Simulation summary

With DFT-PBEsol, we obtain for ordered Ga0.5Al0.5Bi [Pmc21] a volume of the conventional unit cell of 254.8 Å³ and a number of atoms in the cell of 8.
With DFT (r2SCAN), we obtain for KAlSi [I41md] a volume of the conventional unit cell (Z = 4) of 308.5 Å³.
Calculations on Fe2Co3Ni3 [P-4m2] with PET-OMat-S (machine-learned potential) yield a volume of the conventional unit cell of 87.95 Å³ and a number of formula units Z of 1.
Calculations on ordered GaTe0.25Se0.75 [P3m1] with PBE+D3(BJ) yield a volume of the conventional unit cell (8 atoms) of 207.6 Å³.
Calculations on Nb36ZnGa17C18 [P-6m2] with DFT (r2SCAN) yield a volume of the conventional unit cell of 1040 Å³ and a number of formula units Z of 1.
With r2SCAN+D3(BJ), we obtain for IrSi4O10 [P4/ncc] a volume of the conventional unit cell of 820.3 Å³, a number of atoms in the cell of 60 and a volume per atom of 13.67 Å³.
Calculations on orthorhombic As2O5 with DFT (r2SCAN) yield a volume of the conventional unit cell of 342.7 Å³ and a number of formula units Z of 4.
With DFT-PBEsol, we obtain for CdCoAl4O8 [F-43m] a volume of the conventional unit cell of 559.8 Å³ and a number of formula units Z of 4.